DFT results

At the MS1 level, rhombohedral Cs₂K₂CdAsP [R-3m, #166] (R-3m order with 0% unlike pairs) (remark: doubtful: it includes the strain energy of another functional's geometry) shows an enthalpy of formation of -0.42 eV/atom.
According to r²SCAN, rhombohedral Sc₃GaO₄ [R-3, #148] has an enthalpy of formation of -3.21 eV/atom.
According to PBEsol+D3, In2SnS [I-42d] has an enthalpy of formation of -0.23 eV/atom.
At the optB86b-vdW level, tetragonal PbLa₂Te₄ [I-42d, #122] shows an enthalpy of formation of -1.26 eV/atom.
According to r²SCAN, BaSnMoO6 [Pc] has an enthalpy of formation of -2.40 eV/atom.
According to r2SCAN+rVV10, triclinic C₇H₁₃N₅ [P-1, #2] has an enthalpy of formation of -0.06 eV/atom.
At the WC level, orthorhombic Ba₂HgP₂ [Cmc2₁, #36] (remark: doubtful: it includes the strain energy of another functional's geometry) shows an enthalpy of formation of -0.99 eV/atom.
According to r²SCAN, hexagonal RhIrZn₄Si₂ [P-6m2, #187] has an enthalpy of formation of -0.44 eV/atom.